According to r²SCAN, the (100) surface of CaY2Cu3 (space group P4/mmm) (ending in CaY2 over 3 Cu and, on the other side, ending in 3 Cu over CaY2) has an average surface formation energy of 1.26 J/m² and an average tensile surface stress (τ11 + τ22)/2 of 0.5 N/m. According to r²SCAN, AuAgMg (space group Cmcm, orthorhombic) has an unscreened Drude ħω_p of 7.17 eV, a minimum unscreened plasma energy over polarizations of 6.65 eV, a plasmonic quality factor −ε1/ε2 at 633 nm of 1.9, an absorptance averaged over the solar spectrum in the opaque limit of 19 %, a VLT (10 nm film) of 36 % and a hyperbolic bandwidth of 0.00 eV. At the HSE06 level, the (110) surface of IrIn2 (space group Fm-3m) (11.2 Å film) (remark: doubtful: it includes the strain energy of another functional's geometry) shows a surface energy σ of 1.07 J/m². At the DD-RSH-CAM level, C22H10Cl4N2 (space group P-1, triclinic) (at 1 GPa) shows a calculated Eg (direct) of 2.959 eV. According to r²SCAN, Ru2NbTa6 (space group C2/m, monoclinic) has a Ru quadrupolar coupling constant CQ (absolute value) of 74.2 MHz and a Ru NQR frequency ν_NQR (highest line) of 22.3 MHz. At the r²SCAN level, ZrPt6Cu5 (space group Cmmm) shows an average interband dielectric loss factor ε″ over the 800–2500 nm band of 40. At the r2SCAN+rVV10 with HSE06 band edges level, the osmium(0001)/Sn-terminated strontium stannate (010) interface shows an electron injection barrier of 1.05 eV. According to r2SCAN+SOC, CdSnZn2Te4 (space group C2/m) (+1% biaxial strain in the (010) plane) has an average DOS within approximately ±0.2 eV of the Fermi level of 0.149 states/eV per atom.